DFT results

When B2 FeTi is calculated with PET-OMAD-S (machine-learned potential), the cell volume V (2 atoms) is 24.81 Å³ and the volume per atom is 12.40 Å³. We ran GGA-PBE on AlInAsSb in R3m, rhombohedral and found that its cell volume V (hexagonal axes) is 357.5 Å³, its number of formula units Z is 3 and its volume per atom is 29.79 Å³. When ZrNbO4F in Cc is calculated with r²SCAN, the cell volume V is 360.4 Å³, the number of atoms in the cell is 28 and the volume per atom is 12.87 Å³. When δ′-Ti₂N in I4₁/amd, tetragonal is calculated with r²SCAN, the cell volume V (12 atoms) is 151.5 Å³. We ran rVV10 on MoWTi₂S₂Se₆ in Pmm2, orthorhombic and found that its cell volume V is 255.3 Å³ and its number of formula units Z is 1. When L12 MgAg3 in Pm-3m is calculated with GGA-PBE, the cell volume V is 71.93 Å³ and the number of atoms in the cell is 4. When Nb₁₃KO₃₃ in C2/m, monoclinic is calculated with r²SCAN, the cell volume V is 1337 Å³ and the number of atoms in the cell is 94. We ran r²SCAN on Rb₂Lu₂Te₆O₁₆ in P1̄, triclinic and found that its cell volume V is 480.5 Å³ and its number of formula units Z is 1. We ran TPSS on BiGaSe₄ in Cmmm, orthorhombic and found that its cell volume V (12 atoms) is 332.7 Å³ and its volume per atom is 27.72 Å³. We ran r2SCAN+rVV10 on In₂MgSe₄ in I4̄, tetragonal and found that its cell volume V (14 atoms) is 394.0 Å³ and its volume per atom is 28.14 Å³. We ran r²SCAN on Al₄Ru₃Li in P4/mmm, tetragonal and found that its cell volume V is 109.6 Å³ and its number of formula units Z is 1. We ran PET-OMat-S (machine-learned potential) on CPb₃ in Pmmn, orthorhombic and found that its cell volume V is 239.2 Å³ and its number of atoms in the cell is 8.